First-principles data

formula; symmetry; case; theory; remark; result
Cs2Ce2CdS6; C2/m; -; r²SCAN+rVV10; -; "Cd-site V_zz -2.99 ×10²¹ V/m²; EFG asymmetry (Cd) 0.94"
Li2SrGeS4; I-42m; Li on the Ge site; r²SCAN with HSE06 band edges; -; "number of unpaired spins in charge state +3 0.00; number of unpaired spins in charge state +2 1; number of unpaired spins in charge state +1 0.00; number of unpaired spins in charge state -1 0.00; number of unpaired spins in charge state -3 0.00"
alpha-Mg2V2O7; -; Al on the Mg site, site multiplicity 4, Wyckoff letter e, coordinates 0.15 0.12 0.46; r²SCAN with HSE06 band edges; further charges may be stable; "donor level (+1/0) above E_v 3.75 eV; donor ionization energy (+1/0) 1.04 eV"
Sr3Cu2Zn9; Immm; -; DFT-r2SCAN; -; V/N 20.1 Å^3/atom